Crystal	Space group	Method	Cell volume (16 atoms) [Å³]
orthorhombic intermetallic Mg2Pt5Ga	Pbam	r2SCAN	240.0